First-principles data

formula  symmetry  system  method  remark  result
CdCl2-type Cl2Co  -  -  MS2  -  net spin moment 1.0 Bohr magnetons per atom
tetragonal La2Pt4Sb3Zn  P-4m2  -  r2SCAN  -  colour parameter L* 73; a* (CIELAB colour) 1; CIELAB yellow-blue coordinate b* 2; chroma in the CIE L*a*b* colour space 2
orthorhombic AsIrLa3  Cmcm  -  r²SCAN+rVV10  -  mean Bader charge on lanthanum atoms 1.27 e; mean Bader charge on iridium atoms -2.07 e; mean Bader charge on arsenic atoms -1.74 e
rhombohedral BiCsTe2  R-3m  -  PBEsol  -  c33 48.19 GPa; c44 18.71 GPa; VRH Poisson's ratio 0.272; vL (polycrystal) 2.734 km/s; polycrystalline shear wave velocity 1.530 km/s; Debye temperature from elastic constants 148.6 K
monoclinic In2SSe2  C2/m  -  r²SCAN + spin-orbit coupling  -  undoped Seebeck coefficient at 900 K -519 μV K⁻¹
interface of β-Al0.75In0.5Ga0.75O3 with β-Ga1.75In0.25O3, (010) orientation, at the in-plane lattice constant of β-Ga1.75In0.25O3  -  -  a dielectric-dependent hybrid + spin-orbit coupling  -  conduction band offset ΔEc (positive if lower in β-Al0.75In0.5Ga0.75O3) -0.240 eV; theoretical band gap Eg of β-Al0.75In0.5Ga0.75O3 4.944 eV; theoretical band gap Eg of β-Ga1.75In0.25O3 4.747 eV
monoclinic Ni3P2Y  C2/m  -  r2SCAN  -  ωp 2.24 eV; root-mean-square Fermi velocity 2.25 ×10⁵ m/s; ρ·λ 23.9 ×10⁻¹⁶ Ω m²; smallest intraband plasma frequency 1.82 eV; largest intraband plasma frequency 2.83 eV; product of resistivity and electron mean free path along the most favourable axis 16.6 ×10⁻¹⁶ Ω m²
Ni2CoMn3(PO4)6  P1  -  r²SCAN+U  -  C11 221 GPa; C12 123 GPa; C13 109 GPa; C22 231 GPa; C23 105 GPa; C33 243 GPa
orthorhombic CsF5NiPd  Imma  -  r²SCAN+U  -  Vzz at the Cs nucleus 8.60 ×10²¹ V/m²; EFG asymmetry parameter η at the Cs site 0.35; magnitude of the Cs quadrupole coupling constant 0.713 MHz; highest NQR transition frequency for Cs 0.151 MHz; Vzz at the Ni nucleus -1.55 ×10²¹ V/m²; EFG asymmetry parameter η at the Ni site 0.38
tetragonal CuTaZn2  P4mm  -  r2SCAN  -  ab-plane ρ × λ 8.464 10⁻¹⁶ Ω m²; (ρλ)_c 15.34 10⁻¹⁶ Ω m²
tetragonal K10Po4Se  I4/m  -  r²SCAN+rVV10  -  avg. Bader vol. (K) 26.0 Å³; avg. Bader vol. (Po) 77.3 Å³; avg. Bader vol. (Se) 59.0 Å³
Sc4Sn2CN  P-3m1  -  r2SCAN  -  bulk elastic modulus 108 GPa
Ru2P/Si (110)  -  -  r²SCAN with HSE06 band edges  this method failed its lab check  Ec − EF at the interface 0.58 eV; EF − Ev at the interface 0.54 eV
tetragonal Al4PSb3  I-42m  on the lattice of Al4AsSb3  r2SCAN  -  softest optical mode frequency at q = 0 (negative if unstable) 84.40 cm-1
rhombohedral Co3IrNb2  R-3m  on the lattice of Zr2IrCo3  PET-OMat-S (machine-learned potential)  -  softest optical mode frequency at q = 0 (negative if unstable) -63.65 cm-1
tetragonal PPt3Y  P4mm  -  r2SCAN  -  bare conduction-electron plasma energy Ep 4.11 eV; minimum principal-axis bare plasma energy ħω_p,min 3.99 eV; energy of the lowest plasmon mode 15.49 eV; plasmonic quality factor −ε1/ε2 at 633 nm 0.34; solar absorptance of an opaque sample 41 %; visible transmittance T_vis at a film thickness of 10 nm 27 %